* B$_{39}$Ga$_4$N$_{32}$ (space group P$\bar{3}$m1), (0001) surface: r2SCAN surface energy 0.06 J/m²
* NaBiSe2 (space group R-3m), (10-17) surface: r2SCAN+rVV10 surface energy 0.47 J/m²
* orthorhombic perovskite strontium plumbate, (121) surface: PBEsol surface energy 0.92 J/m²
* AuCaGa$_6$ (space group P4/mmm), (001) surface, a half-occupied layer of Au termination above 2 Ga: r2SCAN surface energy 1.03 J/m²
* AuCa$_2$N (space group Cmcm), (011) surface: r2SCAN surface energy 0.78 J/m²
* sulvanite-type copper tantalum selenide, (110) surface: r2SCAN surface energy 0.60 J/m²
* Ca3TeSeS (space group Imm2, no. 44), (103) facet: r2SCAN+rVV10 surface energy 0.52 J/m²
* As$_2$LaLi$_3$ (space group P$\bar{3}$m1), (0001) surface: r2SCAN (remark: may be polar) surface energy 0.84 J/m²
* AgAsO$_5$Ti (space group C2/c), (100) surface, O termination above O and AgTiOAs: r2SCAN surface energy 0.52 J/m²
* Ni$_2$O$_6$Sr$_3$ (space group R$\bar{3}$c), (11$\bar{2}$0) surface, 2 Sr termination above 2 O: r2SCAN+U surface energy 1.19 J/m²
* AsCuSiZr (space group P4/nmm), (113) surface: r2SCAN surface energy 1.52 J/m²
* GaPbSb$_3$Zn (space group Imm2), (011) surface: r2SCAN+rVV10 surface energy 0.56 J/m²